Calculated properties

formula; space group; functional; remark; total magnetic moment [μB/formula unit]
ErNi2ScO5; Pmc21; r2SCAN+U; 4f moments left out; 0.00
O48SbSr24W7; P-1; r2SCANh; the magnetic order is undecided; 1.00
NiTe4Tl2Zr; I-42m; revPBE; another spin order may be lower; 1.71
La5InSn2; I4/mcm; r2SCAN meta-GGA; -; 1.86